Calculated properties

Calculations on n-type conduction in tetragonal AgBO2 [#122] with HSE06 with spin–orbit coupling yield a highest power factor over relaxation time (300 K) of 2.9 ×10¹⁰ W/(m K² s), a highest power factor over relaxation time (600 K) of 8.1 ×10¹⁰ W/(m K² s) and a highest power factor over relaxation time (900 K) of 15 ×10¹⁰ W/(m K² s). With HSE06 with spin–orbit coupling, we obtain for electrons in ZnHfF6 [Fm-3m] a highest power factor over relaxation time (with a coefficient of at least 100 microvolt per K, 600 K) of 8.6 ×10¹⁰ W/(m K² s) and a highest power factor over relaxation time (with a coefficient of at least 100 microvolt per K, 900 K) of 18 ×10¹⁰ W/(m K² s). Calculations on holes in Bi3AsS6 [P21/m] with r²SCAN with spin–orbit coupling (remark: The undoped crystal's own electrons and holes change the coefficient by 10 μV/K or more up to 10¹⁸ per cm³ at 600 K and up to 10²⁰ at 900 K, and the second set's often at heavier doping and lower temperature too. Those values, of which some even have their sign reversed, hang on the gap, and on giving electrons and holes the same relaxation time. r2SCAN usually makes a gap too narrow. HSE06 gives these bands a gap of 0.95 eV) yield a highest power factor over relaxation time (300 K) of 10 ×10¹⁰ W/(m K² s), a highest power factor over relaxation time (600 K) of 15 ×10¹⁰ W/(m K² s) and a highest power factor over relaxation time (900 K) of 20 ×10¹⁰ W/(m K² s). With HSE06 hybrid DFT, we obtain for holes in Y2Mo3O12 [Pba2] (remark: The holes are so heavy that they may hop rather than move in bands, which the calculation assumes) a highest power factor over relaxation time (300 K) of 2.0 ×10¹⁰ W/(m K² s), a highest power factor over relaxation time (600 K) of 2.9 ×10¹⁰ W/(m K² s) and a highest power factor over relaxation time (900 K) of 3.2 ×10¹⁰ W/(m K² s). With HSE06 with spin–orbit coupling, we obtain for n-type conduction in baddeleyite-type NNbO [#14] a highest power factor over relaxation time (with a coefficient of at least 100 microvolt per K, 300 K) of 12 ×10¹⁰ W/(m K² s). Calculations on hole carriers in cubic AlGa3N4 [#215] with HSE06 with spin–orbit coupling yield a highest power factor over relaxation time (300 K) of 29 ×10¹⁰ W/(m K² s), a highest power factor over relaxation time (600 K) of 72 ×10¹⁰ W/(m K² s) and a highest power factor over relaxation time (900 K) of 110 ×10¹⁰ W/(m K² s). With HSE06 with spin–orbit coupling, we obtain for hole carriers in orthorhombic AsBiSr3 [#59] a highest power factor over relaxation time (300 K) of 4.4 ×10¹⁰ W/(m K² s), a highest power factor over relaxation time (600 K) of 8.9 ×10¹⁰ W/(m K² s) and a highest power factor over relaxation time (900 K) of 15 ×10¹⁰ W/(m K² s). Calculations on n-type conduction in tetragonal O2Zr with HSE06 with spin–orbit coupling yield a highest power factor over relaxation time (300 K) of 4.4 ×10¹⁰ W/(m K² s), a highest power factor over relaxation time (600 K) of 19 ×10¹⁰ W/(m K² s) and a highest power factor over relaxation time (900 K) of 42 ×10¹⁰ W/(m K² s). Calculations on hole carriers in tetragonal O4SnTi [#109] with HSE06 with spin–orbit coupling yield a highest power factor over relaxation time (300 K) of 5.3 ×10¹⁰ W/(m K² s), a highest power factor over relaxation time (600 K) of 14 ×10¹⁰ W/(m K² s) and a highest power factor over relaxation time (900 K) of 25 ×10¹⁰ W/(m K² s).